Computed values

DFT-r2SCAN predicts that pyrite-type lead dioxide (Pa-3, cubic) has a mean Bader charge (Pb) of 2.18 e and a mean Bader charge (O) of -1.09 e.
vdW-DF2 gives TaP (I41md) (-1.6% biaxial strain in the (001) plane) a lowest optical phonon at the zone centre (negative if imaginary) of 127.8 cm⁻¹.
DFT-r2SCAN gives the (0001) rhombohedral ordered Mg0.2Cd0.05Zn0.75Cu surface (R-3m, rhombohedral) a surface energy of 1.41 J/m².
DFT-r2SCAN gives TeO2 (Ima2) (remark: signs depend on the cell's orientation) an ions' part of the Pockels coefficient (r51) of 3.08 pm/V, an ions' part of the Pockels coefficient (r33) of 2.15 pm/V, an ions' part of the Pockels coefficient (r23) of -1.27 pm/V, an ions' part of the Pockels coefficient (r13) of -0.30 pm/V and an ions' part of the Pockels coefficient (r42) of -0.23 pm/V.
r2SCAN with HSE06 band edges gives substitutional aluminum on the germanium site in trigonal MgGeTeO6 (P-31c, trigonal) (in equilibrium with the phases into which the crystal would decompose) (remark: further charges may be stable) a formation energy with Fermi level at valence band top (charge -1) of 3.35 eV.
DFT-r2SCAN gives Ag6GaAl5 (C2/m) a resistivity times mean free path along worst axis of 14.4 ×10⁻¹⁶ Ω m².
DFT-r2SCAN predicts that CoRuTe4 (P21/c) has an elastic constant (C11) of 191 GPa, an elastic constant (C12) of 27.6 GPa, an elastic constant (C13) of 27.7 GPa, an elastic constant (C22) of 184 GPa, an elastic constant (C23) of 41.4 GPa and an elastic constant (C33) of 181 GPa.
DFT-HSE06 gives monoclinic CsTiGeI6 (C2, monoclinic) a calculated least direct gap of 2.06 eV and a calculated band gap with spin-orbit coupling of 1.93 eV.
DFT-PBEsol gives hexagonal Sr2ZnAgP2 (P-6m2, hexagonal) (remark: without LO-TO splitting) a highest zone-center phonon of 311 cm⁻¹.
DFT (LDA) gives GaAl3PN2As (Pm) a volume of 15.0 Å³ per atom.
r2SCAN's bands fitted to HSE06's (with spin-orbit coupling) predicts that orthorhombic ordered Mg0.5Zn0.5S (Pna2_1, orthorhombic) (temperature: 300, bands: hse06, carriers: holes, doping: 19) has a band gap of the bands used, in HSE06 with spin-orbit coupling of 4.05 eV.
HSE06+SOC predicts that conduction electrons in cubic scandium carbonate (I2_13, cubic) (remark: The electrons are so heavy that they may hop rather than move in bands, which the calculation assumes) has a highest power factor over relaxation time (300 K) of 12 ×10¹⁰ W/(m K² s), a highest power factor over relaxation time (600 K) of 12 ×10¹⁰ W/(m K² s) and a highest power factor over relaxation time (900 K) of 10 ×10¹⁰ W/(m K² s).
DFT-r2SCAN gives monoclinic Rb3Ta2AsS11 (Cc, monoclinic) a cohesive energy of 4.12 eV per atom.
DFT-r2SCAN predicts that tetragonal Y2TiMnSi2 (P-4m2, tetragonal) has a volume of 20.0 Å³ per atom.
DFT-PBEsol predicts that MoPtGa (Cmmm) has a density of states within about 0.2 eV of the Fermi level of 0.598 states/eV per atom, a shear modulus (Hill average) of 52.57 GPa, a Young's modulus (Hill average) of 145.7 GPa, a Poisson's ratio (Hill average) of 0.386, a longitudinal speed of sound in a polycrystal of 4.609 km/s and a transverse speed of sound in a polycrystal of 1.987 km/s.
r2SCAN with HSE06 band edges predicts that the oxygen vacancy in monoclinic ordered K1.5Na0.5ThO3 (C2/c, monoclinic) (site 8f at 0.15 0.27 0.65) (remark: further charges may be stable) has a zero phonon line (electron capture at charge +2) of 2.85 eV, a relaxation energy (electron capture at charge +2) of 0.78 eV, a mean phonon energy (electron capture at charge +2) of 51 meV, a lower bound on the Huang Rhys factor (electron capture at charge +2) of 15.5, a classical barrier to nonradiative capture (electron capture at charge +2) of 1.37 eV and an emission peak if radiative (electron capture at charge +2) of 2.07 eV.